First-principles data

formula	functional	remark	result
K2S (111) (Fm-3m)/PbCl2 (001) (Pnma) heterojunction	r²SCAN+rVV10 with HSE06 band edges	-	band offset VBM(film) − VBM(substrate) 1.92 eV
Bi2S3 (100) (Pnma)/PbTi3O7 (100) (P2_1/m) heterojunction	r²SCAN+rVV10 with HSE06 band edges	-	band offset VBM(film) − VBM(substrate) 0.69 eV
AgGaTe2 (110) (I-42d)/AgAlTe2 (110) (I-42d) heterojunction, lattice match 4	r²SCAN+rVV10 with dielectric-dependent hybrid r²SCAN band edges	this method missed its lab check	band offset VBM(film) − VBM(substrate) 0.31 eV; band offset CBM(film) − CBM(substrate) -0.82 eV
Fm-3m KCl(110) on Cmc21 ZrGeTe4(010)	r²SCAN+rVV10 with HSE06 band edges	-	band offset VBM(film) − VBM(substrate) -2.87 eV; band offset CBM(film) − CBM(substrate) 3.09 eV